Calculations on Hg3ZnSTe3 (R3m) with PET-OMat-S (machine-learned potential) yield a volume per atom of 32.5 Å3/atom.
With r2SCAN with HSE06 band edges, we obtain for a cadmium-site vacancy in CsRb$_2$CdH$_5$ (No. 140) (assuming phase equilibrium with the bulk decomposition products) an energy of formation for net charge +2 with the electron chemical potential at the VBM of -1.84 eV, an energy of formation for net charge +1 with the electron chemical potential at the VBM of -0.10 eV, an energy of formation for net charge 0 with the electron chemical potential at the VBM of 1.38 eV and an energy of formation for net charge -2 with the electron chemical potential at the VBM of 7.31 eV.
Calculations on NaAgF$_5$ (No. 15) with DFT (r2SCAN) yield an ε$_2$ at 0.5 eV excluding the intraband (Drude) term of 0.00, an ε$_2$ at 0.75 eV excluding the intraband (Drude) term of 0.00, an ε$_2$ at 1 eV excluding the intraband (Drude) term of 0.10, an ε$_2$ at 1.25 eV excluding the intraband (Drude) term of 0.29, an ε$_2$ at 1.5 eV excluding the intraband (Drude) term of 0.25 and an ε$_2$ at 2 eV excluding the intraband (Drude) term of 0.31.
With DFT (r2SCAN), we obtain for Sr$_3$WN$_3$ (No. 176) (remark: with spin-orbit coupling) an energy relative to competing phases of 41 meV atom⁻¹.
With DFT (r2SCAN), we obtain for a neutral Cu interstitial in Cd2HgSe3 (Cm) (30-atom cell, from the pure elements) an E$_{form}$ of 1.54 eV.
With hybrid DFT (HSE06), we obtain for a complex of a gallium-on-hafnium substitution and a strontium-on-hafnium substitution in ordered Hf$_{0.5}$Zr$_{0.5}$O$_2$ (No. 7) (ordered alloy) (remark: shallow levels aren't counted) a minimum stable charge of -3 e.
Calculations on a fluorine-site vacancy in Ca$_2$BiF (No. 14) with r2SCAN+rVV10 with HSE06 band edges yield a N$_{unpaired}$ (q = +1) of 0.00 and a N$_{unpaired}$ (q = 0) of 1.
With DFT (r2SCAN), we obtain for Cr$_2$Pt$_9$Ga (No. 123) an electronic density of states N(E$_F$) with SO coupling of 1.02 per eV per atom.
Calculations on monoclinic AuTe2Br (Cm, No. 8) with r2SCAN+rVV10 yield an average partial charge on gold by Bader partitioning of -0.19 e, an average partial charge on tellurium by Bader partitioning of 0.36 e and an average partial charge on bromine by Bader partitioning of -0.53 e.
With HSE06+D3, we obtain for gold(III) bromide (No. 2) (pressure: 1.5 GPa) a lowest optical-branch frequency at the BZ center (negative for an imaginary mode) of 40.19 cm^-1.
Calculations on Ba$_4$Al$_3$Si$_5$ (No. 187) with DFT (r2SCAN) yield an absorption cross section per unit volume of a small sphere in water from 400 to 700 nm of 13 μm²/μm³ and an absorption cross section per unit volume of a small sphere in water from 700 to 1350 nm of 10 μm²/μm³.
Calculations on tricadmium silicate (No. 129) with hybrid DFT (HSE06) yield a theoretical direct gap E$_g$^dir of 2.52 eV.
Calculations on Fe$_3$CoPtNi$_7$ (No. 47) with DFT-PBEsol yield a theoretical electronic band gap of 0.00 eV.
With r2SCAN+U, we obtain for monoclinic FeNbO4 (P2/c) (at 300 K) a median mean free path (MFP) of heat-conducting phonons of 27 nm, a v$_{median}$ of heat-carrying phonons of 3.4 km s⁻¹ and a median relaxation time of heat-carrying phonons of 6.8 ps.
Calculations on Co3RhFe2Ga2 (Fmmm) with DFT-PBEsol yield a formation energy per atom of -0.21 eV per atom.
Calculations on Zr2TiNi2Pd2As4 (Pm) with DFT (r2SCAN) yield a Pd 4d electron count per atom (filled states) of 9.2, a normalized first moment of the occupied Pd 4d projected density of states about E$_F$ of -3.68 eV, an As 4s electron count per atom (filled states) of 1.6, a normalized first moment of the occupied As 4s projected density of states about E$_F$ of -12.10 eV, an As 4p electron count per atom (filled states) of 3.8 and a normalized first moment of the occupied As 4p projected density of states about E$_F$ of -4.23 eV.
With r2SCAN+U, we obtain for AcFeTeO$_6$ (No. 163) a V$_{zz}$ at the Fe nucleus of 2.01 ×10²¹ V/m², an EFG asymmetry parameter η at the Fe site of 0.01, a V$_{zz}$ at the Ac nucleus of -23.2 ×10²¹ V/m², an EFG asymmetry parameter η at the Ac site of 0.00, a V$_{zz}$ at the Te nucleus of 0.84 ×10²¹ V/m² and an EFG asymmetry parameter η at the Te site of 0.00.
With DFT-PBEsol, we obtain for Sr3MnN3 (P63/m) a current-weighted carrier mean free path ℓ (300 K) of 4.6 nm and a current polarization (j$_{maj}$ − j$_{min}$)/(j$_{maj}$ + j$_{min}$) of -35 %.
Calculations on holes in LiGe (No. 88) with r2SCAN + SOC (remark: The undoped crystal's own electrons and holes change the coefficient by 10 μV/K or more up to 10²⁰ per cm³ at 300 K, up to 10²⁰ at 600 K and up to 10²⁰ at 900 K, and the second set's often at heavier doping and lower temperature too. Those values, of which some even have their sign reversed, hang on the overlap, and on giving electrons and holes the same relaxation time. r2SCAN can close a real gap. HSE06 gives these bands no gap) yield a S (600 K, doping 1e+18 cm⁻³) of -3 uV/K, a S (600 K, doping 1e+19 cm⁻³) of -1 uV/K, a S (600 K, doping 1e+20 cm⁻³) of 14 uV/K and a S (600 K, doping 1e+21 cm⁻³) of 49 uV/K.
Calculations on YPtAl (Pnma) with DFT (r2SCAN) yield a V$_{zz}$ at the Y nucleus of 5.30 ×10²¹ V/m², an EFG asymmetry parameter η at the Y site of 0.06, a V$_{zz}$ at the Al nucleus of -1.09 ×10²¹ V/m², an EFG asymmetry parameter η at the Al site of 0.76, an absolute value of the nuclear quadrupole coupling constant of aluminum of 3.86 MHz and a position of the highest-frequency peak in the aluminum NQR spectrum of 1.06 MHz.
With DFT (r2SCAN), we obtain for CaCu9Sn4 (I4/mcm) a Cu 3d electron count per atom (filled states) of 9.8, a normalized first moment of the occupied Cu 3d projected density of states about E$_F$ of -3.35 eV, a Sn 5s electron count per atom (filled states) of 1.5, a normalized first moment of the occupied Sn 5s projected density of states about E$_F$ of -8.04 eV, a Sn 5p electron count per atom (filled states) of 3.4 and a normalized first moment of the occupied Sn 5p projected density of states about E$_F$ of -3.66 eV.
Calculations on CuAgGa (No. 12) with DFT (r2SCAN) (remark: metallic, and in good metals electrons carry most of the heat) yield a ratio of bulk modulus to shear modulus of 3.42, a longitudinal sound velocity of 4.09 km s⁻¹, a shear wave velocity of 1.88 km s⁻¹, a Debye-averaged speed of sound of 2.12 km s⁻¹, a T$_D$ of 255 K and a κ$_L$,min of 0.72 W/(m·K).
With r2SCAN+rVV10, we obtain for InZr3Te6 (P21/m) a volume per atom of 30.4 Å3/atom.
Calculations on C6H16Cl2N2O3 (P21) with r2SCAN+rVV10 yield a formation energy per atom of -0.49 eV per atom.